HSE gives CdAuKS2 (#13) a calculated energy gap of 2.99 eV. r²SCAN+rVV10 gives C6H4Cl2MnN2 (#14) a maximum local spin magnetic moment μ_spin within a sphere of 4.21 μ_B and an E(best non-AM order) − E(best AM order) of -5.1 meV per magnetic atom. r²SCAN predicts that Fe8CrNb3 (#160) has a plasma frequency of 2.56 eV, a root-mean-square Fermi velocity of 2.34 ×10⁵ m/s, a figure of merit ρ0λ of 19.4 ×10⁻¹⁶ Ω m², a lowest Drude plasma frequency of 2.30 eV, an ωp,max of 2.68 eV and a ρλ along the most favorable axis of 17.3 ×10⁻¹⁶ Ω m². r²SCAN predicts that Ba3Co4Ge4 (I-43m) has a minimum Co–Ge interatomic distance of 2.47 Å and a minimum Ba–Ge interatomic distance of 3.18 Å. r²SCAN+U gives Mo2Y2O7 (#88) an average linear thermal expansion coefficient at 1000 K of 11.2 10⁻⁶/K and an average linear thermal expansion coefficient at 1300 K of 11.3 10⁻⁶/K. r²SCAN predicts that Al10Ge2O19 (Cmc21) has an elastic constant C11 of 334 GPa, an elastic constant C12 of 103 GPa, an elastic constant C13 of 142 GPa, an elastic constant C22 of 233 GPa, an elastic constant C23 of 83.6 GPa and an elastic constant C33 of 238 GPa. r²SCAN predicts that Au15Ag20Ti (#25) has an incompressibility of 123 GPa. r²SCAN predicts that Ga2Au2Ca (#129) has an incompressibility of 85 GPa.